Calculated properties

V3SiC (Cmcm, No. 63) was studied in r2SCAN, where its unit cell volume (Z = 4) equals 229.0 Å³ and its volume per atom equals 11.45 Å³.

Within MACE-MPA-0 (machine-learned potential), Ta3NbO10 (Pm, No. 6) (remark: doubtful) is found to have a unit cell volume of 199.7 Å³ and a number of formula units Z of 1.

TiMo2ReS8 (P-6m2, No. 187) was studied in rev-vdW-DF2, where its conventional cell volume (Z = 1) equals 216.7 Å³ and its volume per atom equals 18.06 Å³.

TaTiRh4Al6 (I4/mmm, No. 139) was studied in MACE-MPA-0 (machine-learned potential), where its cell volume V (24 atoms) equals 348.2 Å³.

Na2FeN2 (Ibam, No. 72) was studied in r2SCAN, where its volume of the unit cell equals 258.4 Å³ and its number of atoms in the cell equals 20.

Within r2SCAN, AgAuZnSiS4 (I-4) is found to have a cell volume of 328.7 Å³ and a number of formula units Z of 2.

Ni3N2 (R-3c) was studied in vdW-DF-cx, where its cell volume V (hexagonal axes, Z = 6) equals 276.8 Å³ and its volume per atom equals 9.226 Å³.

Na3LiPu3S8 (R-3m, No. 166) was studied in r2SCAN, where its unit cell volume (hexagonal axes, Z = 3) equals 1066 Å³ and its volume per atom equals 23.70 Å³.

ordered In0.5Ga0.5Se (R3m, No. 160) was studied in BLYP+D3(BJ), where its cell volume (hexagonal axes) equals 324.7 Å³ and its number of atoms in the cell equals 12.

NaLiTa2O4 (P-3m1) was studied in r2SCAN, where its unit cell volume equals 81.04 Å³ and its number of atoms in the cell equals 8.

RbHS (rubidium hydrogen sulfide) (Cmcm, No. 63) was studied in PBEsol, where its cell volume V (12 atoms) equals 297.5 Å³.

Within PBEsol, Ca2Pt3Rh (R-3m, No. 166) is found to have a unit cell volume (hexagonal axes, 18 atoms) of 323.9 Å³.

Within PBEsol, YSc3AlN5 (Cm) is found to have a unit cell volume (Z = 2) of 224.4 Å³.

Within r2SCAN, Ni8PtBe3Si4 (Pm-3m, No. 221) is found to have a volume of the unit cell of 166.6 Å³, a number of formula units Z of 1 and a volume per atom of 10.41 Å³.

Within MACE-MPA-0 (machine-learned potential), PdNiSi2 (P21/m, No. 11) is found to have a unit-cell volume (Z = 2) of 107.1 Å³ and a volume per atom of 13.39 Å³.

Within PBE, Tl2RaF4 (I4/mmm) is found to have a volume of the conventional unit cell (14 atoms) of 355.9 Å³ and a volume per atom of 25.42 Å³.

Ga2AlP2N (Imm2, No. 44) was studied in MACE-MPA-0 (machine-learned potential), where its unit-cell volume (12 atoms) equals 203.4 Å³ and its volume per atom equals 16.95 Å³.

Within r2SCAN, scheelite-type CsTcO4 (I41/a) is found to have a unit-cell volume of 510.5 Å³, a number of atoms in the cell of 24 and a volume per atom of 21.27 Å³.

BaSc2SnO6 (R32, No. 155) was studied in rigid-ion Morse (force field), where its cell volume (hexagonal axes, Z = 3) equals 397.0 Å³.

Eu3ReC7 (Cmcm, No. 63) was studied in PBE+U, where its unit cell volume (Z = 4) equals 671.9 Å³ and its volume per atom equals 15.27 Å³.

LaAlO3 (lanthanum aluminum oxide) (R3, No. 146) was studied in SevenNet-0 (machine-learned potential), where its unit cell volume (hexagonal axes, Z = 6) equals 383.1 Å³.

Within WC, Ta3W2C5 (C2/m, No. 12) is found to have a volume of the conventional unit cell of 215.8 Å³, a number of formula units Z of 2 and a volume per atom of 10.79 Å³.

Ba2B10O17 (P-1) was studied in r2SCAN, where its unit-cell volume (58 atoms) equals 625.8 Å³.

Rb2NaAlF6 (P-3m1) was studied in HSE06, where its volume of the unit cell (Z = 1) equals 181.0 Å³ and its volume per atom equals 18.10 Å³.